Calculated properties

## NaBi₃O₄(IO₃)₂ (#1)
DFT (PBE) results
unit cell volume: 283.2 Å³
number of formula units Z: 1

## Mg₂CuAg₃ intermetallic (#166)
EAM (force field) results
cell volume (hexagonal axes): 333.6 Å³
number of formula units Z: 3
volume per atom: 18.53 Å³

## Sr3Sn2O7 (Cmmm)
MACE-MPA-0 (machine-learned potential) results
remark: doubtful: it relaxed to a cell whose proportions differ from the given one's by over 8%
unit-cell volume: 386.0 Å³
number of formula units Z: 2
volume per atom: 16.08 Å³

## In₃Ga₂P₄Sb (#160)
DFT-LDA results
conventional cell volume (hexagonal axes): 738.5 Å³
number of formula units Z: 3
volume per atom: 24.62 Å³

## Eu₂(BO₃)Br (#164)
DFT (PBE) results
cell volume (14 atoms): 254.0 Å³

## ZnGeAsP (#160)
DFT (r2SCAN) results
conventional cell volume (hexagonal axes): 256.7 Å³
number of atoms in the cell: 12

## Bi2Se2Cl7 (P4/n)
r2SCAN+D4 results
cell volume (Z = 4): 1165 Å³

## AuAlSnSe₄ (gold aluminum tin selenide) (#82)
DFT-LDA results
conventional cell volume: 350.3 Å³
number of atoms in the cell: 14
volume per atom: 25.02 Å³

## Mg₂IrSi₂ (magnesium iridium silicide) (#12)
DFT (r2SCAN) results
unit-cell volume: 335.4 Å³
number of atoms in the cell: 20

## Pb4AsI5 (C2/m)
DFT (PBEsol) results
conventional cell volume: 762.2 Å³
number of formula units Z: 2

## TiSi (titanium silicide) (#123)
optB88-vdW results
unit cell volume (Z = 1): 29.11 Å³

## H₂MnO₂ (#12)
rVV10 results
cell volume V (Z = 2): 90.02 Å³

## BaScSe₃ (barium scandium selenide) (#12)
r2SCAN+rVV10 results
cell volume V (20 atoms): 582.8 Å³

## Li₇Ni₂Rh₅B₄ (lithium nickel rhodium boride) (#12)
DFT (r2SCAN) results
cell volume V (Z = 2): 425.9 Å³
volume per atom: 11.83 Å³

## NpPd5Al2 (I4/mmm)
DFT (r2SCAN) results
unit cell volume: 258.4 Å³
number of formula units Z: 2

## FeCo₃Cd₄ intermetallic (#123)
SevenNet-l3i5 (machine-learned potential) results
remark: doubtful: it relaxed to a cell whose proportions differ from the given one's by over 8%
unit-cell volume: 126.7 Å³
number of formula units Z: 1

## antifluorite Be₂B
DFT (r2SCAN) results
conventional cell volume (12 atoms): 95.52 Å³

## TaNi₃ intermetallic (#59)
hybrid DFT (HSE06) results
conventional cell volume: 95.58 Å³
number of atoms in the cell: 8

## Ca2SiO3(CN2) (P-62m)
PBE0 results
unit-cell volume: 378.0 Å³
number of formula units Z: 3

## HfNbAg intermetallic (#107)
MS-PBEl results
unit cell volume: 112.2 Å³
number of formula units Z: 2

## Be (#194)
revTPSS results
volume of the conventional unit cell: 15.76 Å³
number of atoms in the cell: 2
volume per atom: 7.881 Å³

## CaCuP (calcium copper phosphide) (#194)
hybrid DFT (HSE06) results
volume of the conventional unit cell: 111.5 Å³
number of formula units Z: 2
volume per atom: 18.58 Å³

## Sr₂PdPtAg₂Ge₄ (#21)
DFT (r2SCAN) results
unit-cell volume: 411.6 Å³
number of atoms in the cell: 20
volume per atom: 20.58 Å³

## Ge2SnTiO6 (R3m)
DFT (PBE) results
cell volume (hexagonal axes, 30 atoms): 400.8 Å³